DFT results

BEEF-vdW predicts that BiInCl6 (R-3) has a unit-cell volume (hexagonal axes) of 689.5 Å³ and a number of formula units Z of 3.
PBEsol gives TiIrAgGa (F-43m) a unit-cell volume (Z = 4) of 240.1 Å³.
r2SCAN predicts that FeTi2Si2 (P4/mbm) (remark: doubtful) has a unit-cell volume (Z = 2) of 140.2 Å³ and a volume per atom of 14.02 Å³.
HSEsol+SOC predicts that TiMo5 (Cmmm) has a unit-cell volume of 181.1 Å³, a number of atoms in the cell of 12 and a volume per atom of 15.09 Å³.
PBEsol predicts that Co2Zn2GaSn (Amm2) has a unit-cell volume (12 atoms) of 185.2 Å³ and a volume per atom of 15.43 Å³.
MACE-MPA-0 (machine-learned potential) gives PbGeSiO6 (P2) a unit-cell volume of 160.0 Å³, a number of atoms in the cell of 9 and a volume per atom of 17.77 Å³.
PET-OMat-S (machine-learned potential) predicts that CdNiSi2O6 (C2/c) has a unit-cell volume (40 atoms) of 461.1 Å³.
r2SCAN gives Sm3AuO6 (P-1) a unit-cell volume (10 atoms) of 145.0 Å³ and a volume per atom of 14.50 Å³.
r2SCAN predicts that TiH2S (R3m) has a unit-cell volume (hexagonal axes) of 111.7 Å³ and a number of atoms in the cell of 12.
HSE06+D3(BJ) predicts that C10H8N2O2Se (P-1) has a unit-cell volume (46 atoms) of 482.6 Å³ and a volume per atom of 10.49 Å³.
MACE-MPA-0 (machine-learned potential) predicts that Sr2ZrRuO6 (P4/mbm) has a unit-cell volume of 269.1 Å³, a number of atoms in the cell of 20 and a volume per atom of 13.45 Å³.
TM gives Sc2HfIr2 (P-3m1) a unit-cell volume of 97.45 Å³ and a number of atoms in the cell of 5.
r2SCAN predicts that HfZrC2 (R-3m) has a unit-cell volume (hexagonal axes) of 153.4 Å³ and a number of formula units Z of 3.
r2SCAN predicts that CaLaCrTiO6 (Cm) has a unit-cell volume of 229.4 Å³, a number of formula units Z of 2 and a volume per atom of 11.47 Å³.
r2SCAN gives CrFe5Ni6 (C2/m) a unit-cell volume of 271.0 Å³ and a number of formula units Z of 2.
PBEsol gives TiAl2 (Pmmn) a unit-cell volume (Z = 2) of 97.55 Å³.